First-principles data

Crystal & Symmetry & Method & Result \\
\hline
Na₄Al₃Si₃O₁₂ & P4̄3n & DFT-r2SCAN & quadrupole coupling size (Al) 1.13 MHz; highest NQR line (Al) 0.340 MHz; field gradient Vzz (Si) 0.23 ×10²¹ V/m²; field gradient's asymmetry (Si) 0.00; field gradient Vzz (O) 5.84 ×10²¹ V/m²; field gradient's asymmetry (O) 0.28 \\
Re₃Pd & P6₃/mmc & DFT-r2SCAN & quadrupole coupling size (Pd) 23.3 MHz; highest NQR line (Pd) 6.99 MHz \\
Ba₂NiPt₄Sb₃ & P4̄m2 & DFT-r2SCAN & quadrupole coupling size (Ni) 13.2 MHz; highest NQR line (Ni) 6.61 MHz \\
MnNiRuZn & P4mm & DFT-r2SCAN & quadrupole coupling size (Ni) 16.0 MHz; highest NQR line (Ni) 8.02 MHz; field gradient Vzz (Ru) -2.39 ×10²¹ V/m²; field gradient's asymmetry (Ru) 0.00; quadrupole coupling size (Ru) 26.6 MHz; highest NQR line (Ru) 7.98 MHz \\
Li₂Co(CO₃)(SO₄) & P2₁/m & r2SCAN+U & quadrupole coupling size (Co) 99.5 MHz; highest NQR line (Co) 21.3 MHz; field gradient Vzz (C) 3.26 ×10²¹ V/m²; field gradient's asymmetry (C) 0.22; field gradient Vzz (S) -0.41 ×10²¹ V/m²; field gradient's asymmetry (S) 0.12 \\
K2Zr(NH2)6 & R-3c & DFT-r2SCAN & quadrupole coupling size (Zr) 5.35 MHz; highest NQR line (Zr) 1.61 MHz; field gradient Vzz (N) -6.13 ×10²¹ V/m²; field gradient's asymmetry (N) 0.95; quadrupole coupling size (N) 3.03 MHz; highest NQR line (N) 2.99 MHz \\
CmOBr & P4/nmm & r2SCAN+rVV10 & quadrupole coupling size (Br) 38.8 MHz; highest NQR line (Br) 19.4 MHz \\
Sr2Au4Zn3Ge & P-4m2 & DFT-r2SCAN & quadrupole coupling size (Ge) 18.7 MHz; highest NQR line (Ge) 3.12 MHz \\
LaPdSn3 & I4mm & DFT-r2SCAN & quadrupole coupling size (Pd) 28.9 MHz; highest NQR line (Pd) 8.66 MHz \\
Ce₂HfVN₅ & Cmc2₁ & DFT-r2SCAN & quadrupole coupling size (V) 5.61 MHz; highest NQR line (V) 1.12 MHz \\
LaAuAl₄Ge₂ & R3̄m & DFT-r2SCAN & quadrupole coupling size (Ge) 17.4 MHz; highest NQR line (Ge) 2.90 MHz \\
RbLaGe(CN2)4 & I-4 & DFT-r2SCAN & quadrupole coupling size (La) 26.5 MHz; highest NQR line (La) 5.67 MHz; field gradient Vzz (Ge) -0.25 ×10²¹ V/m²; field gradient's asymmetry (Ge) 0.00; quadrupole coupling size (Ge) 1.20 MHz; highest NQR line (Ge) 0.200 MHz \\
BaMo(BO₃)₂ & P1̄ & r2SCAN+U & quadrupole coupling size (Mo) 6.44 MHz; highest NQR line (Mo) 1.87 MHz; field gradient Vzz (B) 2.69 ×10²¹ V/m²; field gradient's asymmetry (B) 0.14; quadrupole coupling size (B) 2.64 MHz; highest NQR line (B) 1.32 MHz \\
Ca₂Pd₂In₃ & C2/m & DFT-r2SCAN & quadrupole coupling size (Pd) 127 MHz; highest NQR line (Pd) 37.6 MHz \\
wurtzstannite Cu₂HgGeS₄ & - & DFT-r2SCAN & quadrupole coupling size (Ge) 2.66 MHz; highest NQR line (Ge) 0.443 MHz \\
ZrCoGe & P4/nmm & DFT-r2SCAN & quadrupole coupling size (Co) 27.7 MHz; highest NQR line (Co) 5.94 MHz; field gradient Vzz (Ge) 1.83 ×10²¹ V/m²; field gradient's asymmetry (Ge) 0.00; quadrupole coupling size (Ge) 8.67 MHz; highest NQR line (Ge) 1.45 MHz \\
Cu₆MnTaSe₈ & F4̄3m & DFT-r2SCAN & quadrupole coupling size (Mn) 0.157 MHz; highest NQR line (Mn) 0.047 MHz; field gradient Vzz (Ta) -0.031 ×10²¹ V/m²; field gradient's asymmetry (Ta) 0.00; quadrupole coupling size (Ta) 2.38 MHz; highest NQR line (Ta) 0.509 MHz \\
Sr₃Al₂MoO₉ & P3̄m1 & DFT-r2SCAN & quadrupole coupling size (Mo) 0.203 MHz; highest NQR line (Mo) 0.061 MHz \\
Sc₂MgS & R3m & DFT-r2SCAN & quadrupole coupling size (S) 1.91 MHz; highest NQR line (S) 0.954 MHz \\
Ag₂AlGeS₄ & I4̄ & DFT-r2SCAN & quadrupole coupling size (Ge) 4.19 MHz; highest NQR line (Ge) 0.698 MHz; field gradient Vzz (S) 7.67 ×10²¹ V/m²; field gradient's asymmetry (S) 0.71; quadrupole coupling size (S) 12.9 MHz; highest NQR line (S) 6.96 MHz \\
Hf2OsH2 & I4/mmm & DFT-r2SCAN & quadrupole coupling size (H) 0.0097 MHz; highest NQR line (H) 0.0073 MHz \\
SrPdBi & I4₁md & r2SCAN+rVV10 & quadrupole coupling size (Pd) 133 MHz; highest NQR line (Pd) 40.0 MHz; field gradient Vzz (Bi) 4.35 ×10²¹ V/m²; field gradient's asymmetry (Bi) 0.91; quadrupole coupling size (Bi) 44.4 MHz; highest NQR line (Bi) 6.88 MHz \\
CsNaNbF6 & P-31c & DFT-r2SCAN & quadrupole coupling size (Na) 1.93 MHz; highest NQR line (Na) 0.963 MHz; field gradient Vzz (Nb) -13.9 ×10²¹ V/m²; field gradient's asymmetry (Nb) 0.00; quadrupole coupling size (Nb) 108 MHz; highest NQR line (Nb) 18.0 MHz \\
Ni₂(OH)₃Cl & R3̄m & r2SCAN+U & quadrupole coupling size (H) 0.301 MHz; highest NQR line (H) 0.227 MHz; field gradient Vzz (Cl) 1.59 ×10²¹ V/m²; field gradient's asymmetry (Cl) 0.00; quadrupole coupling size (Cl) 3.15 MHz; highest NQR line (Cl) 1.57 MHz \\
La₄Zn₂Al & R3̄m & DFT-r2SCAN & quadrupole coupling size (Al) 2.62 MHz; highest NQR line (Al) 0.786 MHz \\
Ta₂NbGa & P4/mmm & DFT-r2SCAN & quadrupole coupling size (Nb) 41.5 MHz; highest NQR line (Nb) 6.92 MHz; field gradient Vzz (Ga) -2.71 ×10²¹ V/m²; field gradient's asymmetry (Ga) 0.00; quadrupole coupling size (Ga) 11.2 MHz; highest NQR line (Ga) 5.61 MHz \\
LiLuP4O12 & C2/c & DFT-r2SCAN & quadrupole coupling size (Lu) 768 MHz; highest NQR line (Lu) 155 MHz \\
Mg4Co7Sb6 & Im-3m & DFT-r2SCAN & quadrupole coupling size (Sb) 33.1 MHz; highest NQR line (Sb) 9.84 MHz \\
Cu₂MnAlSe₄ & I4̄2m & DFT-r2SCAN & quadrupole coupling size (Mn) 9.86 MHz; highest NQR line (Mn) 2.96 MHz; field gradient Vzz (Al) -0.14 ×10²¹ V/m²; field gradient's asymmetry (Al) 0.00; quadrupole coupling size (Al) 0.511 MHz; highest NQR line (Al) 0.153 MHz \\
Zr₂RuGa₃ & P6₃/mmc & DFT-r2SCAN & quadrupole coupling size (Ru) 53.6 MHz; highest NQR line (Ru) 16.1 MHz; field gradient Vzz (Ga) -7.85 ×10²¹ V/m²; field gradient's asymmetry (Ga) 0.26; quadrupole coupling size (Ga) 32.5 MHz; highest NQR line (Ga) 16.4 MHz \\
BaSn3Ge & Cm & DFT-r2SCAN & quadrupole coupling size (Ge) 23.2 MHz; highest NQR line (Ge) 3.54 MHz \\
CsGeSbTe₃ & P2₁/m & r2SCAN+rVV10 & quadrupole coupling size (Ge) 32.5 MHz; highest NQR line (Ge) 5.40 MHz; field gradient Vzz (Sb) 2.27 ×10²¹ V/m²; field gradient's asymmetry (Sb) 0.84; quadrupole coupling size (Sb) 29.8 MHz; highest NQR line (Sb) 8.09 MHz \\